DFT results

Formula	Space group	Functional	Result
CoNi$_6$Al	P4/mmm	r2SCAN meta-GGA	field gradient Vzz (Co) -4.49 ×10²¹ V/m²; field gradient's asymmetry (Co) 0.00; quadrupole coupling size (Co) 45.5 MHz; highest NQR line (Co) 9.76 MHz; field gradient Vzz (Al) -0.09 ×10²¹ V/m²; field gradient's asymmetry (Al) 0.00
BaAg$_2$NiF$_6$	P2$_1$/c	r2SCAN+U	field gradient Vzz (Ag) -6.56 ×10²¹ V/m²; field gradient's asymmetry (Ag) 0.36; field gradient Vzz (Ba) 7.23 ×10²¹ V/m²; field gradient's asymmetry (Ba) 0.67; quadrupole coupling size (Ba) 41.3 MHz; highest NQR line (Ba) 22.1 MHz
TiRhPt	P6$_3$/mmc	r2SCAN meta-GGA	field gradient Vzz (Ti) 3.43 ×10²¹ V/m²; field gradient's asymmetry (Ti) 0.00; quadrupole coupling size (Ti) 20.5 MHz; highest NQR line (Ti) 4.39 MHz; field gradient Vzz (Rh) 7.60 ×10²¹ V/m²; field gradient's asymmetry (Rh) 0.00
LaPdIn	Pnma	r2SCAN meta-GGA	field gradient Vzz (La) 7.97 ×10²¹ V/m²; field gradient's asymmetry (La) 0.57; quadrupole coupling size (La) 39.7 MHz; highest NQR line (La) 8.22 MHz; field gradient Vzz (Pd) 15.7 ×10²¹ V/m²; field gradient's asymmetry (Pd) 0.06
Rh$_2$SnBi	P2$_1$/c	r2SCAN meta-GGA	field gradient Vzz (Sn) 8.76 ×10²¹ V/m²; field gradient's asymmetry (Sn) 0.98; field gradient Vzz (Bi) 27.9 ×10²¹ V/m²; field gradient's asymmetry (Bi) 0.65; quadrupole coupling size (Bi) 284 MHz; highest NQR line (Bi) 45.7 MHz
iridium trifluoride	Fd$\bar{3}$m	r2SCAN meta-GGA	field gradient Vzz (F) 18.3 ×10²¹ V/m²; field gradient's asymmetry (F) 0.74
Mg$_3$FeO$_4$	Fmmm	r2SCAN+U	field gradient Vzz (Fe) 19.1 ×10²¹ V/m²; field gradient's asymmetry (Fe) 0.21
Ga$_2$NpF$_6$	P$\bar{3}$m1	r2SCAN+rVV10	field gradient Vzz (Ga) -7.08 ×10²¹ V/m²; field gradient's asymmetry (Ga) 0.00; quadrupole coupling size (Ga) 29.3 MHz; highest NQR line (Ga) 14.6 MHz; field gradient Vzz (F) 7.83 ×10²¹ V/m²; field gradient's asymmetry (F) 0.01
Ti$_3$Ta$_2$Rh	Cmmm	r2SCAN meta-GGA	field gradient Vzz (Rh) -1.73 ×10²¹ V/m²; field gradient's asymmetry (Rh) 0.99
K$_3$OAt	Pm$\bar{3}$m	r2SCAN+rVV10	field gradient Vzz (K) -8.36 ×10²¹ V/m²; field gradient's asymmetry (K) 0.00; quadrupole coupling size (K) 12.2 MHz; highest NQR line (K) 6.09 MHz; field gradient Vzz (O) 0.00 ×10²¹ V/m²; field gradient Vzz (At) 0.00 ×10²¹ V/m²
Rb2Cu2PuSe4	C2/m	r2SCAN+rVV10	field gradient Vzz (Rb) -3.15 ×10²¹ V/m²; field gradient's asymmetry (Rb) 0.04; quadrupole coupling size (Rb) 10.2 MHz; highest NQR line (Rb) 5.08 MHz; field gradient Vzz (Cu) -0.96 ×10²¹ V/m²; field gradient's asymmetry (Cu) 0.70
Ba$_3$Pd$_3$Ga	C2/m	r2SCAN meta-GGA	field gradient Vzz (Ga) 6.42 ×10²¹ V/m²; field gradient's asymmetry (Ga) 0.04; quadrupole coupling size (Ga) 26.6 MHz; highest NQR line (Ga) 13.3 MHz
YSeF	R-3m	r2SCAN meta-GGA	field gradient Vzz (Se) 4.26 ×10²¹ V/m²; field gradient's asymmetry (Se) 0.00; field gradient Vzz (F) -2.08 ×10²¹ V/m²; field gradient's asymmetry (F) 0.00
AgCo(SeO$_3$)$_2$	Pna2$_1$	r2SCAN+U	field gradient Vzz (Ag) -6.35 ×10²¹ V/m²; field gradient's asymmetry (Ag) 0.71; field gradient Vzz (Co) -2.65 ×10²¹ V/m²; field gradient's asymmetry (Co) 0.63; quadrupole coupling size (Co) 26.9 MHz; highest NQR line (Co) 5.52 MHz
SrYO(BO$_3$)	Pnma	r2SCAN meta-GGA	field gradient Vzz (B) 2.71 ×10²¹ V/m²; field gradient's asymmetry (B) 0.02; quadrupole coupling size (B) 2.66 MHz; highest NQR line (B) 1.33 MHz
Li$_2$Cd(CO$_3$)$_2$	R$\bar{3}$	r2SCAN+rVV10	field gradient Vzz (Li) 0.10 ×10²¹ V/m²; field gradient's asymmetry (Li) 0.00; quadrupole coupling size (Li) 0.097 MHz; highest NQR line (Li) 0.048 MHz; field gradient Vzz (Cd) -4.77 ×10²¹ V/m²; field gradient's asymmetry (Cd) 0.00
CaAcAl$_3$O$_7$	Cmm2	r2SCAN meta-GGA	field gradient Vzz (Ca) -3.52 ×10²¹ V/m²; field gradient's asymmetry (Ca) 0.29; quadrupole coupling size (Ca) 3.47 MHz; highest NQR line (Ca) 0.738 MHz; field gradient Vzz (Ac) -36.6 ×10²¹ V/m²; field gradient's asymmetry (Ac) 0.10
Ca$_3$MgO$_4$	Cmmm	r2SCAN meta-GGA	field gradient Vzz (Mg) 0.27 ×10²¹ V/m²; field gradient's asymmetry (Mg) 0.23; quadrupole coupling size (Mg) 1.32 MHz; highest NQR line (Mg) 0.391 MHz
Sr$_2$PtZn	P2$_1$/m	r2SCAN meta-GGA	field gradient Vzz (Zn) 6.76 ×10²¹ V/m²; field gradient's asymmetry (Zn) 0.72; quadrupole coupling size (Zn) 19.9 MHz; highest NQR line (Zn) 5.53 MHz
CaN$_2$Cl$_2$	C2/m	r2SCAN+rVV10	field gradient Vzz (Ca) 1.40 ×10²¹ V/m²; field gradient's asymmetry (Ca) 0.01; quadrupole coupling size (Ca) 1.38 MHz; highest NQR line (Ca) 0.295 MHz; field gradient Vzz (N) -11.5 ×10²¹ V/m²; field gradient's asymmetry (N) 0.00
rubidium hydrogen selenate	P2$_1$2$_1$2$_1$	r2SCAN meta-GGA	field gradient Vzz (Rb) 2.41 ×10²¹ V/m²; field gradient's asymmetry (Rb) 0.82; quadrupole coupling size (Rb) 7.79 MHz; highest NQR line (Rb) 4.32 MHz; field gradient Vzz (H) 2.28 ×10²¹ V/m²; field gradient's asymmetry (H) 0.16
K2ZrBr2Cl4	C2/m	r2SCAN+rVV10	field gradient Vzz (K) 0.33 ×10²¹ V/m²; field gradient's asymmetry (K) 0.93; quadrupole coupling size (K) 0.480 MHz; highest NQR line (K) 0.273 MHz; field gradient Vzz (Zr) 3.72 ×10²¹ V/m²; field gradient's asymmetry (Zr) 0.24
Bi4ZnO9	P2/c	r2SCAN meta-GGA	field gradient Vzz (Zn) -5.46 ×10²¹ V/m²; field gradient's asymmetry (Zn) 0.22; quadrupole coupling size (Zn) 16.1 MHz; highest NQR line (Zn) 4.79 MHz
Rb$_2$LiAlH$_6$	P$\bar{3}$m1	r2SCAN meta-GGA	field gradient Vzz (Rb) 2.26 ×10²¹ V/m²; field gradient's asymmetry (Rb) 0.00; quadrupole coupling size (Rb) 7.28 MHz; highest NQR line (Rb) 3.64 MHz; field gradient Vzz (Li) 0.017 ×10²¹ V/m²; field gradient's asymmetry (Li) 0.00
La2Ni3PdSn4	P-4m2	r2SCAN meta-GGA	field gradient Vzz (La) 2.99 ×10²¹ V/m²; field gradient's asymmetry (La) 0.08; quadrupole coupling size (La) 14.9 MHz; highest NQR line (La) 3.19 MHz; field gradient Vzz (Pd) 1.70 ×10²¹ V/m²; field gradient's asymmetry (Pd) 0.00
YSc2In3	P4/mmm	r2SCAN meta-GGA	field gradient Vzz (Y) -0.57 ×10²¹ V/m²; field gradient's asymmetry (Y) 0.00; field gradient Vzz (Sc) 0.02 ×10²¹ V/m²
NiIr$_2$Pt	I$\bar{4}$m2	r2SCAN meta-GGA	field gradient Vzz (Ni) -2.41 ×10²¹ V/m²; field gradient's asymmetry (Ni) 0.00; quadrupole coupling size (Ni) 9.44 MHz; highest NQR line (Ni) 4.72 MHz
MnRu5Al6	Cmmm	r2SCAN meta-GGA	field gradient Vzz (Mn) 1.82 ×10²¹ V/m²; field gradient's asymmetry (Mn) 0.19; quadrupole coupling size (Mn) 14.5 MHz; highest NQR line (Mn) 4.32 MHz
Sr$_6$YSc(BO$_3$)$_6$	R$\bar{3}$	r2SCAN meta-GGA	field gradient Vzz (Sr) -4.60 ×10²¹ V/m²; field gradient's asymmetry (Sr) 0.75; quadrupole coupling size (Sr) 33.9 MHz; highest NQR line (Sr) 5.39 MHz; field gradient Vzz (Y) -2.84 ×10²¹ V/m²; field gradient's asymmetry (Y) 0.00
Hf$_5$Ru$_6$Ga	Immm	r2SCAN meta-GGA	field gradient Vzz (Ga) 0.21 ×10²¹ V/m²; field gradient's asymmetry (Ga) 0.43; quadrupole coupling size (Ga) 0.867 MHz; highest NQR line (Ga) 0.447 MHz
CaLaCr2O6	Pmn21	r2SCAN+U	field gradient Vzz (Ca) -2.20 ×10²¹ V/m²; field gradient's asymmetry (Ca) 0.31; quadrupole coupling size (Ca) 2.17 MHz; highest NQR line (Ca) 0.461 MHz; field gradient Vzz (La) -11.0 ×10²¹ V/m²; field gradient's asymmetry (La) 0.33
Ag3PS3	P21/c	r2SCAN meta-GGA	field gradient Vzz (P) -11.0 ×10²¹ V/m²; field gradient's asymmetry (P) 0.13